DFT results

## CaAlO(BO3) in Cccm
DFT (r2SCAN) results
magnetic moment: 0.00 μB/formula unit

## FeAsO₃(SO₄) in P3̄
r²SCAN+U+rVV10 results
total magnetic moment: 0.00 μB/formula unit

## MnPtPdNi in Pmmm
DFT (PBEsol) results
magnetic moment: 4.63 μB per formula unit

## hedenbergite (CaFeSi₂O₆)
r²SCAN+U results
net moment: 0.00 μB/formula unit

## KNiTeO₆ in P312
r²SCAN+rVV10 results
total spin moment: 1.00 μB per formula unit

## MgFeAl6Si2O12(BO3)2 in Pmc21
r²SCAN+U results
net moment: 0.00 μB/formula unit

## Li₂CaNiH₄ in I4̄2m
DFT (r2SCAN) results
total spin moment: 0.00 μB/formula unit

## Mg₂Fe₃Ni₉P₇ in P2₁/m
DFT (r2SCAN) results
magnetic moment: 0.00 μB/formula unit

## BaMn₂Bi₂ in P2₁/m
DFT (PBEsol) results
remark: not the ground state
total spin moment: 7.00 μB per formula unit

## LiIrMo₃O₈ in P6₃mc
r²SCAN+U results
magnetic moment: 0.00 μB/formula unit

## FePt₅ in P4/mmm
WC results
total magnetic moment: 3.5 μB/formula unit

## Cs₂Mg₃SnP₄ in P3̄m1
r²SCAN+rVV10 results
net magnetic moment per formula unit: 0.00 μB

## YCuMnGe₂ in I4̄m2
HISS results
magnetic moment: 4.09 μB per formula unit

## SmKO2 in P63/mmc
DFT (PBE) results
remark: other calculations of this phase find no net moment
net moment: 4.94 μB/formula unit

## Sr₂InMnO₅ in Ima2
DFT (r2SCAN) results
total spin moment: 0.00 μB per formula unit

## LiUVO₆ in P2₁/c
DFT (r2SCAN) results
total spin moment: 0.00 μB/formula unit

## YLuCu₄O₈ in I4̄
hybrid DFT (HSE06) results
remark: another spin order may be lower
net magnetic moment per formula unit: 2.00 μB

## KNiF₅ in P2₁
DFT (r2SCAN) results
net magnetic moment: 0.00 μB per formula unit

## MnSn₂ (manganese distannide) in I4/mcm
LAK results
remark: other calculations of this phase find no net moment
magnetic moment per formula unit: 2.65 μB

## NbIrCu in Pnma
DFT (r2SCAN) results
magnetic moment per formula unit: 0.00 μB

## NaCuHfSe₃ in Cmcm
r²SCAN+rVV10 results
total spin moment: 0.00 μB per formula unit

## YOBr (yttrium oxybromide) in P4/nmm
r²SCAN+D4 results
net magnetic moment: 0.00 μB/formula unit

## ErZrBi in P4/nmm
MS-B86bl results
remark: another spin order may be lower
net moment: 2.63 μB per formula unit

## MnAs₂O₇ in P2₁
r²SCAN+U results
remark: the magnetic order is undecided
magnetic moment: 0.00 μB/formula unit

## Y₂GeCl₂ in R3̄m
r²SCAN+rVV10 results
net magnetic moment per formula unit: 0.00 μB

## K₄CrCl₆ in P4/mnc
r²SCAN+U+rVV10 results
net moment: 0.00 μB per formula unit

## SbVO4 in I-4m2
DFT (PBEsol) results
remark: not the ground state
net magnetic moment: 1.86 μB/formula unit

## MnPd₃O₄ in Pm3̄n
DFT (r2SCAN) results
total spin moment per formula unit: 0.00 μB

## MoRe₃O₈ in P2
DFT (PBEsol) results
net moment: 0.00 μB per formula unit

## MgVO₃ in Cmcm
r²SCAN+U results
remark: the magnetic order is undecided
net moment per formula unit: 0.00 μB

## Cr₃O₈ in P4₂/mcm
r²SCAN+U results
net moment: 0.00 μB per formula unit

## Eu₂TiNi₃ in P3̄
PBE+U results
remark: another spin order may be lower
net moment per formula unit: 14.18 μB